Simulation summary

rhombohedral Al<sub>4</sub>C<sub>3</sub>; RPA@r2SCAN; E<sub>form</sub> -0.30 eV/atom; vs expt.: formation enthalpy = -209.2 kJ/mol (hexagonal, 298 K)
VCu<sub>2</sub> (space group Immm); WC; theoretical band gap 0.00 eV
YNbPt<sub>2</sub>Sn<sub>2</sub> (space group Pmn2<sub>1</sub>), n-type carriers; HSE06 + SOC; peak relaxation-time-normalized power factor at 300 K 7.4 ×10¹⁰ W/(m K² s); peak relaxation-time-normalized power factor at 600 K 22 ×10¹⁰ W/(m K² s); peak relaxation-time-normalized power factor at 900 K 39 ×10¹⁰ W/(m K² s)
Ca2CePaP4 (space group P2/m); r2SCAN; average net Bader charge per Ca atom 1.45 e; average net Bader charge per Ce atom 1.69 e; average net Bader charge per Pa atom 2.01 e; average net Bader charge per P atom -1.65 e